Calculated properties

Calculations on AlB2-type scandium diboride (P6/mmm) (+4.5% shear, axes [112̄0] and [0001]) with CHGNet 0.3.0 (machine-learned potential) yield an energy relative to the unstrained structure of 4.361 meV atom⁻¹ and a shear component of the stress tensor of 3.084 GPa.
Calculations on KF (Fm-3m) (-1% biaxial strain in the (001) plane) with PBEsol+D3(BJ) yield an energy relative to the unstrained structure of 1.164 meV atom⁻¹ and a mean in-plane stress σ∥ (positive = tensile) of -1.059 GPa.
With SevenNet-l3i5 (machine-learned potential), we obtain for double perovskite ScPb₂SbO₆ (-1.5% biaxial (111) strain at constant perpendicular cell length) (remark: doubtful: the cells may differ in a second way, such as a distortion that only some of them made, so their differences needn't come from the stated change) an energy relative to the unstrained structure of 6.918 meV atom⁻¹ and a mean in-plane stress σ∥ (positive = tensile) of -5.655 GPa.
Calculations on B₂PSb (R3m) (biaxial ε∥ = +3%, (0001) plane) with LAK yield an energy relative to the unstrained structure of 25.10 meV atom⁻¹ and a mean in-plane stress σ∥ (positive = tensile) of 8.337 GPa.